DFT results

Formula & Space group & Functional & ε$_{1}$ at 633 nm & Imaginary part of the dielectric function at 633 nm \\
\hline
Nb$_{14}$IrPt & Cmmm & r2SCAN & -11 & 27 \\
CeNiSn & Pnma & r2SCAN & 3.2 & 20 \\
Ti$_{2}$IrZn$_{5}$ & Pbam & r2SCAN & -3.0 & 19 \\
Ti3Mn & P4/mmm & r2SCAN & 9.3 & 23 \\
tetragonal SmPd₂As₂ & I4/mmm & r2SCAN & 0.26 & 13 \\
Ca$_{2}$RuZnN & P4/mmm & r2SCAN & -7.5 & 14 \\
Hf2TaIr & P4/mmm & r2SCAN & -4.9 & 16 \\
LaRh$_{3}$GeB & Cmcm & r2SCAN & 4.2 & 19 \\
La$_{3}$Au$_{4}$Al$_{4}$ & Immm & r2SCAN & -2.8 & 12 \\
LaNiSi & P$\bar{6}$m2 & r2SCAN & -0.64 & 10 \\
Hf$_{2}$Pd$_{4}$Cu$_{3}$ & C2/m & r2SCAN & 4.5 & 22 \\
La$_{2}$Pt$_{3}$Ga$_{4}$Sn & P$\bar{4}$m2 & r2SCAN & -3.3 & 18 \\
Pd$_{2}$CuSn & Fm$\bar{3}$m & r2SCAN & -5.8 & 7.0 \\
La$_{2}$MgAu$_{4}$Zn$_{3}$ & P$\bar{4}$m2 & r2SCAN & -9.7 & 12 \\
Pd$_{2}$Pt$_{8}$Ge & C2/m & r2SCAN & -16 & 26 \\
YbOsO$_{3}$ & Cmcm & r2SCAN & 4.3 & 3.9 \\
Ca2Pd4Ga3Sn & P-4m2 & r2SCAN & -15 & 11 \\
Pt$_{2}$RhIn & I$\bar{4}$m2 & r2SCAN & -1.1 & 31 \\
Ag3Mg4F12 & Im-3 & r2SCAN & 2.6 & 0.00 \\
BaPd$_{2}$GaSn & P4/nmm & r2SCAN & -8.9 & 11 \\
SrMg$_{9}$Pd$_{3}$ & C2/m & r2SCAN & -15 & 8.3 \\
YVGe & P4/nmm & r2SCAN & 5.5 & 21 \\
Zr$_{2}$Ni$_{2}$Si & C2/c & r2SCAN & -3.2 & 17 \\
HfPdPtGa & F$\bar{4}$3m & r2SCAN & -2.5 & 8.3 \\